{"compound": "Sc2MnCuSi4", "space_group": "Amm2, #38", "system": "+1.2% biaxial strain in the (001) plane", "method": "r2SCAN", "longest Si–X distance (X = first-shell neighbor) [Å]": 3.057, "strain perpendicular to the (001) plane [%]": -0.648}
{"compound": "Zr3Co4Si4", "space_group": "Immm", "system": "-2.4% biaxial strain in the (001) plane", "method": "r2SCAN", "longest Si–X distance (X = first-shell neighbor) [Å]": 2.760, "strain perpendicular to the (001) plane [%]": 1.521}